DFT results

r2SCAN+rVV10 predicts that Sn4Ag3KSi6As12 [R3m] has a unit cell volume (hexagonal axes, 78 atoms) of 1841 Å³.
r2SCAN+rVV10 gives UAsSe [P4/nmm] a unit cell volume (6 atoms) of 136.7 Å³.
PET-MAD-S 1.6 (machine-learned potential) gives η2-CuAl a unit cell volume (Z = 10) of 273.7 Å³.
PET-OMat-S (machine-learned potential) predicts that In3Ag2 [P-3m1] has a unit cell volume (Z = 1) of 119.9 Å³ and a volume per atom of 23.99 Å³.
DFT-PBE predicts that hcp iridium [P6_3/mmc] has a unit cell volume (2 atoms) of 29.18 Å³.
DFT-r2SCAN predicts that Ga4Sn3Ta3S20 [P1] has a unit cell volume (30 atoms) of 719.7 Å³ and a volume per atom of 23.99 Å³.
DFT-PBE gives Y2Pd2In [P4/mbm] a unit cell volume of 223.7 Å³ and a number of atoms in the cell of 10.
r2SCAN+rVV10 predicts that In2AuAgTe4 [P-42m] has a unit cell volume (16 atoms) of 536.3 Å³.
DFT-PBE gives Mg2HgCdSe4 [Pmm2] a unit cell volume of 228.0 Å³, a number of formula units Z of 1 and a volume per atom of 28.50 Å³.
DFT-r2SCAN predicts that MnCN2 [P63/mmc] has a unit cell volume (16 atoms) of 181.8 Å³.
DFT-PBEsol gives post-perovskite calcium iridate a unit cell volume of 222.6 Å³ and a number of formula units Z of 4.
B3LYP predicts that Bi15LuLa16O48 [R3] has a unit cell volume (hexagonal axes) of 4397 Å³ and a number of atoms in the cell of 240.
DFT-r2SCAN gives CoFeP4 [P2_1/c] a unit cell volume (Z = 2) of 153.8 Å³ and a volume per atom of 12.82 Å³.
HSE12s gives Ga5InSr4Si2 [Imm2] a unit cell volume of 625.7 Å³, a number of formula units Z of 2 and a volume per atom of 26.07 Å³.
optB88-vdW gives AgInTe2 [I-42d] a unit cell volume of 555.4 Å³, a number of atoms in the cell of 16 and a volume per atom of 34.71 Å³.
PET-OMAD-S (machine-learned potential) gives Cu2La2Sb2N [I4/mmm] a unit cell volume of 304.0 Å³ and a number of formula units Z of 2.
PET-OMat-S (machine-learned potential) gives AgCu [Pm-3m] a unit cell volume of 29.62 Å³ and a number of atoms in the cell of 2.
DFT-r2SCAN gives InAu2Ag [Cmc2_1] a unit cell volume of 301.6 Å³, a number of formula units Z of 4 and a volume per atom of 18.85 Å³.
DFT-r2SCAN gives CaYCuAs2 [P63mc] a unit cell volume (10 atoms) of 219.2 Å³.
DFT-PBE predicts that Zn8S2Se3Te3 [Pm] has a unit cell volume of 397.8 Å³ and a number of atoms in the cell of 16.
DFT-r2SCAN gives W18O55 [P-1] a unit cell volume of 1009 Å³ and a number of atoms in the cell of 73.
r2SCAN+SOC predicts that BiIn4 [P-3m1] has a unit cell volume (5 atoms) of 140.3 Å³.
DFT-r2SCAN predicts that RbAgCdTe2 [I-4m2] has a unit cell volume of 327.2 Å³ and a number of atoms in the cell of 10.
r2SCAN-L gives zinc phosphorus trisulfide [C2/m] a unit cell volume of 412.0 Å³ and a number of formula units Z of 2.